With r²SCAN+rVV10, we obtain for the tetragonal InGaP2(112) [zincblende (110)]/tetragonal AlGaAs2(100) [zincblende (110)] heterojunction, fit 3 (remark: not checked against measurements) a valence offset (film less substrate) of -0.09 eV and a conduction offset (film less substrate) of -0.08 eV.

With r²SCAN+rVV10 with HSE06 band edges, we obtain for the cubic PrN(100)/rhombohedral Al2O3(11-23) heterojunction (remark: 4f levels left out) a valence offset (film less substrate) of 3.29 eV and a conduction offset (film less substrate) of -4.49 eV.

Calculations on the monoclinic GaTe(20-1)/cubic ZnTe(100) heterojunction with r²SCAN+rVV10 with HSE06 band edges yield a valence offset (film less substrate) of -0.438 eV and a conduction offset (film less substrate) of -0.821 eV.

With r²SCAN+rVV10 with HSE06 band edges, we obtain for the monoclinic YTaO4(11-1)/tetragonal Ca4Bi2O(001) heterojunction a valence offset (film less substrate) of -4.89 eV and a conduction offset (film less substrate) of -0.178 eV.

Calculations on the tetragonal CuGaSe2(101)/tetragonal AgGaS2(101) heterojunction with r²SCAN+rVV10 with HSE06 band edges (remark: not checked against measurements) yield a valence offset (film less substrate) of 0.85 eV and a conduction offset (film less substrate) of -0.06 eV.

Calculations on the orthorhombic SrZnO2(001)/monoclinic Bi2O3(010) heterojunction with r²SCAN+rVV10 with HSE06 band edges yield a valence offset (film less substrate) of -0.43 eV.

Calculations on the tetragonal Ba3In2O6(001)/trigonal BaMg2P2(10-11) heterojunction with r²SCAN+rVV10 with HSE06 band edges yield a valence offset (film less substrate) of -1.64 eV and a conduction offset (film less substrate) of -1.28 eV.

With r²SCAN+rVV10 with HSE06 band edges, we obtain for the tetragonal BaTiO3(100)/cubic PbS(110) heterojunction a valence offset (film less substrate) of -2.55 eV.

Calculations on the cubic OsSi(100)/orthorhombic SrY2O4(001) heterojunction with r²SCAN+rVV10 with HSE06 band edges yield a valence offset (film less substrate) of 2.77 eV and a conduction offset (film less substrate) of -1.74 eV.

With r²SCAN+rVV10 with HSE06 band edges, we obtain for Pnnm FeAs2(010) on P42/nmc ZrO2(100) a valence offset (film less substrate) of 3.26 eV and a conduction offset (film less substrate) of -1.11 eV.

With r²SCAN+rVV10 with HSE06 band edges, we obtain for the orthorhombic Ta3N5(001)/rhombohedral CaCN2(01-12) heterojunction a valence offset (film less substrate) of 1.11 eV and a conduction offset (film less substrate) of -1.51 eV.

With r²SCAN+rVV10 with HSE06 band edges, we obtain for the triclinic HfZrO4(001) [baddeleyite (001)]/orthorhombic Bi2TeO6(010) heterojunction a valence offset (film less substrate) of -0.434 eV and a conduction offset (film less substrate) of 1.97 eV.